{"compound": "LaZn2AsN", "space_group": "Cmcm", "method": "r2SCAN meta-GGA", "450 nm reflectance [%]": 38, "550 nm reflectance [%]": 37, "633 nm reflectance [%]": 43, "650 nm reflectance [%]": 44}
{"compound": "Th2CoAu", "space_group": "P21/m", "method": "r2SCAN meta-GGA", "450 nm reflectance [%]": 60, "550 nm reflectance [%]": 60, "633 nm reflectance [%]": 61, "650 nm reflectance [%]": 61}
{"compound": "CaAgIn4", "space_group": "Cmcm", "method": "r2SCAN meta-GGA", "450 nm reflectance [%]": 70, "550 nm reflectance [%]": 73, "633 nm reflectance [%]": 73, "650 nm reflectance [%]": 73}
{"compound": "TmCuGe", "space_group": "P63/mmc", "method": "r2SCAN meta-GGA", "450 nm reflectance [%]": 40, "550 nm reflectance [%]": 56, "633 nm reflectance [%]": 62, "650 nm reflectance [%]": 61}